{"compound": "α-quartz GeO2", "system": "Ge self-interstitial", "method": "r2SCAN with HSE06 band edges", "remark": "further charges may be stable", "FWHM at room temperature of the luminescence from electron capture by a centre of charge +4 [eV]": 0.59}
{"compound": "β-Ga2O3", "space_group": "C2/m, no. 12", "system": "substitutional W impurity at the Ga site, site 4i at 0.34 0 0.19", "method": "DD-RSH-CAM", "FWHM at room temperature of the luminescence from electron capture by a centre of charge +3 [eV]": 0.77}
{"compound": "scheelite-type ZnCaF4", "system": "substitutional Al impurity at the Zn site", "method": "r2SCAN with HSE06 band edges", "emission FWHM at room temperature for hole capture in charge state 0 [eV]": 0.90}
{"compound": "ordered Ga0.5Al1.5O3", "space_group": "P-1, no. 2", "system": "substitutional Nd impurity at the Ga site", "method": "r2SCAN with HSE06 band edges", "FWHM at room temperature of the luminescence from electron capture by a centre of charge +1 [eV]": 0.81}
{"compound": "2H-MoS2", "space_group": "P63/mmc", "system": "interstitial Ni", "method": "DFT-HSE06", "remark": "further charges may be stable", "FWHM at room temperature of the luminescence from electron capture by a centre of charge +1 [eV]": 0.23}
{"compound": "Cu6NbVTe8", "space_group": "P-42m", "system": "interstitial H", "method": "r2SCAN+rVV10 with HSE06 band edges", "emission FWHM at room temperature for hole capture in charge state -1 [eV]": 0.22}
{"compound": "LaBa2SbO6", "space_group": "R-3, no. 148", "system": "substitutional Si impurity at the Sb site", "method": "r2SCAN with HSE06 band edges", "FWHM at room temperature of the luminescence from electron capture by a centre of charge 0 [eV]": 0.71}
{"compound": "TaCuRb2Se4", "space_group": "Fddd, no. 70", "system": "substitutional W impurity at the Ta site", "method": "r2SCAN+rVV10 with HSE06 band edges", "emission FWHM at room temperature for hole capture in charge state 0 [eV]": 0.27}